Computed values

When calcium lanthanum iron oxide (CaLaFe<sub>2</sub>O<sub>6</sub>) (space group P2<sub>1</sub>/m) is calculated with r2SCAN+U, the net magnetic moment μ is 0.4 μ_B/atom.